- As12CaFe4 skutterudite: r2SCAN meta-GGA net spin moment 0.00 μB per atom
- triclinic Bi2O8Pd3Rh (space group P-1): r2SCAN meta-GGA net spin moment 0.00 μB per atom
- Cs2NaGdHF5 (space group P3m1): r2SCAN meta-GGA (remark: the magnetic order is undecided) net spin moment 0.70 μB per atom
- tetragonal Br6CuMnRb2 (space group I4/mmm): r2SCAN+U+rVV10 net spin moment 0.40 μB per atom
- Rh3V2O10 (space group P-421m): r2SCAN+rVV10 (remark: the magnetic order is undecided) net spin moment 0.06 μB per atom
- trigonal Cl6CsPuSr (space group P-31c): r2SCAN+rVV10 net spin moment 0.56 μB per atom
- V2Co3Ga3 (space group Immm): r2SCAN meta-GGA net spin moment 0.00 μB per atom
- Fe3CoPtNi (space group P4mm): rMS-RPBEl net spin moment 1.94 μB per atom
- rhombohedral CaTe8Ti4 (space group R-3m): r2SCAN+rVV10 net spin moment 0.00 μB per atom
- VMnIrNi (space group Pmmm), -2% uniaxial strain along [100]: PBEsol+SOC (remark: doubtful) net spin moment 0.43 μB per atom
- BiAuSe2 (space group C2/m): r2SCAN+rVV10 net spin moment 0.00 μB per atom
- monoclinic Ca9O18Si4 (space group P21/c): HSE06 hybrid DFT net spin moment 0.00 μB per atom
- orthorhombic La7Ru2Sn2 (space group Imm2): r2SCAN meta-GGA net spin moment 0.10 μB per atom
- orthorhombic F2Ni (space group Pbcn): r2SCAN+U net spin moment 0.00 μB per atom
- tetragonal Na4O5Pu (space group I4/m): r2SCAN+U net spin moment 0.00 μB per atom
- EuCr2(P2O7)2 (space group P-1): r2SCAN+U net spin moment 0.62 μB per atom
- hexagonal Gd2Ni3Si (space group P63/mmc): r2SCAN meta-GGA (remark: the magnetic order is undecided) net spin moment 0.00 μB per atom
- bismuthinite (Bi2S3) (space group Pnma): r2SCAN+rVV10 net spin moment 0.00 μB per atom
- monoclinic CuGaY4 (space group C2/c): r2SCAN meta-GGA net spin moment 0.22 μB per atom
- orthorhombic CrPt4V (space group Pmmm): HISS net spin moment 0.90 μB per atom
- trigonal N4Sc2Zr3 (space group P-3m1): r2SCAN meta-GGA (remark: the magnetic order is undecided) net spin moment 0.05 μB per atom
- rhombohedral CuFe2S4 (space group R3m): r2SCAN meta-GGA net spin moment 0.00 μB per atom
- hexagonal MgN2Ta (space group P63/mmc): r2SCAN meta-GGA net spin moment 0.00 μB per atom
- CaMg2MnS4 (space group I4/mmm): r2SCAN meta-GGA net spin moment 0.00 μB per atom